r2SCAN+rVV10 run on Tl3Ag2PaSe6 [C2/m] finished: ħω_p = 1.81 eV, root-mean-square Fermi velocity = 2.67 ×10⁵ m/s, ρλ = 44.0 ×10⁻¹⁶ Ω m², smallest intraband plasma frequency = 0.49 eV, Drude plasma energy (maximum over directions) = 2.33 eV, ρλ product along the best axis = 27.2 ×10⁻¹⁶ Ω m²
r2SCAN+rVV10 run on monoclinic Pt₂AuBi₈ [C2/m] finished: ħω_p = 4.58 eV, root-mean-square Fermi velocity = 7.01 ×10⁵ m/s, ρλ = 17.9 ×10⁻¹⁶ Ω m², smallest intraband plasma frequency = 4.19 eV, Drude plasma energy (maximum over directions) = 4.79 eV, ρλ product along the best axis = 16.6 ×10⁻¹⁶ Ω m²
DFT-r2SCAN run on tetragonal La₅MgIn₄ [P4/mmm] finished: ħω_p = 2.57 eV, root-mean-square Fermi velocity = 3.24 ×10⁵ m/s, ρλ = 29.8 ×10⁻¹⁶ Ω m², smallest intraband plasma frequency = 1.97 eV, Drude plasma energy (maximum over directions) = 2.82 eV, ρλ product along the best axis = 25.2 ×10⁻¹⁶ Ω m²
DFT-r2SCAN run on orthorhombic IrZnGa₂ [Cmcm] finished: ħω_p = 4.78 eV, root-mean-square Fermi velocity = 6.07 ×10⁵ m/s, ρλ = 14.7 ×10⁻¹⁶ Ω m², smallest intraband plasma frequency = 3.11 eV, Drude plasma energy (maximum over directions) = 6.48 eV, ρλ product along the best axis = 8.89 ×10⁻¹⁶ Ω m²